Q: What does rVV10 give for ScInSnF6 [P3]?
A: The conduction-band effective mass is 0.78 m₀.

Task: estimate the r2SCAN meta-GGA result for the bismuth palladium fluoride BiPd₂F₁₁ [I4/mcm, tetragonal].
Answer: conduction-band effective mass 0.64 m₀

Q: What does r2SCAN meta-GGA give for pavonite (AgBi₃S₅)?
A: The conduction-band effective mass is 0.34 m₀.

Q: What does r2SCAN+rVV10 give for C₁₆H₁₅Br₃S₂ [P1̄, triclinic]?
A: The conduction-band effective mass is 4.10 m₀.

Task: estimate the r2SCAN+rVV10 result for C₁₄H₆BiClN₂O₄ [P1̄, triclinic].
Answer: conduction-band effective mass 6.20 m₀

Task: estimate the r2SCAN meta-GGA result for SrSn₄(PO₄)₆ [R3̄, rhombohedral].
Answer: conduction-band effective mass 0.57 m₀

Q: What does r2SCAN+rVV10 give for K2TlVTe4 [I-42m]?
A: The conduction-band effective mass is 1.30 m₀.

Q: What does r2SCAN+rVV10 give for the bismuth copper fluoride BiCuF₆ [C2/m, monoclinic]?
A: The conduction-band effective mass is 10.00 m₀.

Task: estimate the DFT-LDA result for C₁₃H₁₀N₄O₅ [C2, monoclinic] (at 2 GPa) (remark: doubtful).
Answer: conduction-band effective mass 2.86 m₀

Task: estimate the TASK result for SrAu₂SiS₄ [I222, orthorhombic].
Answer: conduction-band effective mass 0.35 m₀

Q: What does r2SCAN meta-GGA give for the potassium actinium yttrium selenide K₂AcYSe₄ [P2/m, monoclinic] (remark: doubtful)?
A: The conduction-band effective mass is 0.56 m₀.

Task: estimate the r2SCAN meta-GGA result for BaSr₂TeO₆ [P2₁/c, monoclinic].
Answer: conduction-band effective mass 0.51 m₀